* HfTi3TaN5 (space group R3m): DFT (PBEsol) unit cell volume (hexagonal axes, Z = 3) 299.5 Å³
* BaSrW2O6 (space group Fm-3m): PET-OMat-S (machine-learned potential) conventional cell volume (40 atoms) 569.5 Å³